1T-HfSe2 (P-3m1), sheet, 2 layers | rVV10 | cleaving energy 0.40 J/m2
orthorhombic Ge2SSe (Pmc2_1), two-dimensional crystal, 2 monolayers | rev-vdW-DF2 | cleaving energy 0.50 J/m2
TaSe2 (P63/mmc), sheet, 5 layers | optB88-vdW | cleaving energy 0.42 J/m2
rhombohedral BrClN2Ti2 (R3m), two-dimensional crystal, 2 monolayers | PBE+D3(BJ) | cleaving energy 0.35 J/m2
BiSb3Se3Te3 (Cm), sheet, 1 layer | SevenNet-l3i5+D3(BJ) (machine-learned potential) | cleaving energy 0.41 J/m2
monoclinic Mo2S6W (Cm), two-dimensional crystal, 1-layer slab | PBE+D3(BJ) | cleaving energy 0.54 J/m2
monoclinic Mo2S3Se3W (Cm), two-dimensional crystal, 1-layer slab | PBE+D3(BJ) | cleaving energy 0.53 J/m2
MgSn5O6 (Pmm2), sheet, 2 layers | rVV10 | cleaving energy 0.47 J/m2
monoclinic Hf3S2Se2Te2 (C2/m), two-dimensional crystal, 1-layer slab | r2SCAN+D3(BJ) | cleaving energy 0.32 J/m2
Sb2Se3 (Pnma), sheet, 2 layers | PET-MAD-S 1.6+D3(BJ) (machine-learned potential) | cleaving energy 0.43 J/m2
monoclinic GaIn3Se4 (Cm), two-dimensional crystal, 2 monolayers | PBE+D3(BJ) | cleaving energy 0.30 J/m2
rhombohedral Bi3Se4 (R-3m), two-dimensional crystal, 2 monolayers | PBE+D3(BJ) | cleaving energy 0.40 J/m2
rhombohedral BiS3Sb (R3m), two-dimensional crystal, 2 monolayers | PBE+D3(BJ) | cleaving energy 0.35 J/m2
3R-gallium selenide, two-dimensional crystal, 3 monolayers | PET-OMAD-S+D3(BJ) (machine-learned potential) | cleaving energy 0.48 J/m2
tetragonal tin monoxide, two-dimensional crystal, 3 monolayers | vdW-DF-C09 | cleaving energy 0.62 J/m2
monoclinic MoSeS (molybdenum sulfide selenide) (C2/m), two-dimensional crystal, 1-layer slab | PET-OMAD-S+D3(BJ) (machine-learned potential) | cleaving energy 0.86 J/m2